Simulation summary

According to MS1, Sr$_{2}$AgAuPd$_{2}$Si$_{4}$ (No. 21) has a unit-cell volume of 381.0 Å³ and a number of atoms in the cell of 20.
According to rev-vdW-DF2, GeBi$_{2}$Te$_{4}$ (No. 160) has a unit-cell volume (hexagonal axes, Z = 3) of 684.0 Å³.
At the HSE level, Ra$_{2}$SeF$_{2}$ (No. 139) shows a unit-cell volume (Z = 2) of 266.4 Å³.
At the HSE level, CrGeN$_{2}$ (No. 194) shows a unit-cell volume of 78.54 Å³ and a number of formula units Z of 2.